Computed values

Al3 Co1 Hf3 Pd2 in #189 | DFT (r2SCAN) | unscreened Drude plasma frequency ħω_p 3.00 eV | smallest eigenvalue of the unscreened plasma frequency tensor 1.44 eV | lowest plasmon energy 16.63 eV | solar absorptance of an opaque sample 45 % | visible light transmission (VLT) through a 10 nm film 17 % | width of the hyperbolic region 0.21 eV
Cu5 Pt1 in #8 | DFT (r2SCAN) | unscreened Drude plasma frequency ħω_p 6.63 eV | smallest eigenvalue of the unscreened plasma frequency tensor 6.29 eV | negative of the ratio of the real to the imaginary part of the permittivity at 633 nm 0.53 | solar absorptance of an opaque sample 30 % | visible light transmission (VLT) through a 10 nm film 25 % | width of the hyperbolic region 0.00 eV
Nb3 Pd1 Rh4 in #51 | DFT (r2SCAN) | unscreened Drude plasma frequency ħω_p 3.15 eV | smallest eigenvalue of the unscreened plasma frequency tensor 2.62 eV | lowest plasmon energy 10.08 eV | negative of the ratio of the real to the imaginary part of the permittivity at 633 nm 0.00 | solar absorptance of an opaque sample 35 % | visible light transmission (VLT) through a 10 nm film 13 %
La1 Mg1 Zn17 in #160 | DFT (r2SCAN) | unscreened Drude plasma frequency ħω_p 3.98 eV | smallest eigenvalue of the unscreened plasma frequency tensor 3.73 eV | lowest plasmon energy 12.28 eV | negative of the ratio of the real to the imaginary part of the permittivity at 633 nm 0.45 | solar absorptance of an opaque sample 26 % | visible light transmission (VLT) through a 10 nm film 10 %
Ga1 Ir1 Nb1 Ni1 in #119 | DFT (r2SCAN) | unscreened Drude plasma frequency ħω_p 1.82 eV | smallest eigenvalue of the unscreened plasma frequency tensor 1.70 eV | lowest plasmon energy 16.09 eV | solar absorptance of an opaque sample 44 % | visible light transmission (VLT) through a 10 nm film 17 % | width of the hyperbolic region 0.00 eV
Sb2 Se1 Sn4 Te1 in #42 | r2SCAN+rVV10 | unscreened Drude plasma frequency ħω_p 4.77 eV | smallest eigenvalue of the unscreened plasma frequency tensor 4.19 eV | lowest plasmon energy 15.04 eV | negative of the ratio of the real to the imaginary part of the permittivity at 633 nm 0.49 | solar absorptance of an opaque sample 29 % | visible light transmission (VLT) through a 10 nm film 14 %
Sn4 Y1 in #74 | DFT (r2SCAN) | unscreened Drude plasma frequency ħω_p 4.92 eV | smallest eigenvalue of the unscreened plasma frequency tensor 4.83 eV | lowest plasmon energy 13.76 eV | negative of the ratio of the real to the imaginary part of the permittivity at 633 nm 0.91 | solar absorptance of an opaque sample 23 % | visible light transmission (VLT) through a 10 nm film 16 %
Pt1 Sb1 Se1 in #156 | DFT (r2SCAN) | unscreened Drude plasma frequency ħω_p 5.55 eV | smallest eigenvalue of the unscreened plasma frequency tensor 4.89 eV | lowest plasmon energy 19.29 eV | onset of interband transitions 0.41 eV | solar absorptance of an opaque sample 39 % | visible light transmission (VLT) through a 10 nm film 15 %